Computed values

RaPoO3 (P21/m) / r2SCAN meta-GGA / r2SCAN gap without the coupling 2.32 eV
lanthanum silver tin selenide LaAgSnSe3 (P21/m) / r2SCAN meta-GGA / r2SCAN gap without the coupling 1.40 eV
lanthanum titanium fluoride LaTiF7 (P21/c) / r2SCAN meta-GGA / r2SCAN gap without the coupling 5.11 eV
calcium indium phosphide CaInP (P3m1) / r2SCAN meta-GGA / r2SCAN gap without the coupling 0.74 eV
PbMgTeO6 (P-31c) / r2SCAN meta-GGA / r2SCAN gap without the coupling 0.70 eV
Li3CuO2F2 (Cmmm) / r2SCAN meta-GGA / r2SCAN gap without the coupling 1.20 eV
rubidium cerium vanadium oxide RbCeVO5 (C2/c) / r2SCAN meta-GGA / r2SCAN gap without the coupling 2.28 eV
CaPb3Cl4F4 (P4mm) / r2SCAN meta-GGA / r2SCAN gap without the coupling 4.16 eV
SiH3I (P21/c) / r2SCAN meta-GGA / r2SCAN gap without the coupling 4.46 eV
AgTaO2F2 (P21/m) / r2SCAN meta-GGA / r2SCAN gap without the coupling 3.02 eV
stannite-type CuZn2GaS4 / r2SCAN meta-GGA / r2SCAN gap without the coupling 1.75 eV
KBaAsO4 (Pnma) / r2SCAN meta-GGA / r2SCAN gap without the coupling 4.95 eV
RaCdOSe (P63mc) / r2SCAN meta-GGA / r2SCAN gap without the coupling 1.90 eV
CsLi2SbS4 (I-42m) / r2SCAN meta-GGA / r2SCAN gap without the coupling 2.52 eV
calcium aluminum antimonide Ca11AlSb9 (Iba2) / r2SCAN meta-GGA / r2SCAN gap without the coupling 1.24 eV
SrTaO2N (C2221) / r2SCAN meta-GGA / r2SCAN gap without the coupling 1.44 eV; vs experiment: SrTaO2N (I4/mcm): band gap 2.1 eV
Hf2ON2 (P1) / r2SCAN meta-GGA / r2SCAN gap without the coupling 2.29 eV
lanthanum scandium sulfide La3ScS6 (P21/m) / r2SCAN meta-GGA / r2SCAN gap without the coupling 1.42 eV
RbAs2F7 (P1) / r2SCAN meta-GGA / r2SCAN gap without the coupling 5.47 eV
Sr3PbBr6Cl2 (C2/m) / r2SCAN meta-GGA / r2SCAN gap without the coupling 4.23 eV
nickel platinum sulfide Ni2PtS6 (C2/m) / r2SCAN meta-GGA / r2SCAN gap without the coupling 0.16 eV
LiCdInO3 (P21/m) / r2SCAN meta-GGA / r2SCAN gap without the coupling 1.64 eV
C8H5F (P21) / r2SCAN meta-GGA / r2SCAN gap without the coupling 3.77 eV
strontium palladium phosphide SrPdP (Pmc21) / r2SCAN meta-GGA / r2SCAN gap without the coupling 0.10 eV
Na3Ca2SbS6 (C2/m) / r2SCAN meta-GGA / r2SCAN gap without the coupling 1.31 eV
sodium platinum arsenide Na6PtAs2 (R-3m) / r2SCAN meta-GGA / r2SCAN gap without the coupling 0.26 eV
K2CeI4Cl2 (C2/m) / r2SCAN meta-GGA / r2SCAN gap without the coupling 0.84 eV
KAgHfCl6 (P-31c) / r2SCAN meta-GGA / r2SCAN gap without the coupling 3.31 eV
KRa2IO6 (Fm-3m) / r2SCAN meta-GGA / r2SCAN gap without the coupling 3.61 eV
C7H8O9PbS (P-1) / r2SCAN meta-GGA / r2SCAN gap without the coupling 3.48 eV
AcRh(AsO4)2 (C2/m) / r2SCAN meta-GGA / r2SCAN gap without the coupling 1.77 eV
thallium cerium uranium oxide Tl2CeUO6 (Fm-3m) / r2SCAN meta-GGA / r2SCAN gap without the coupling 1.56 eV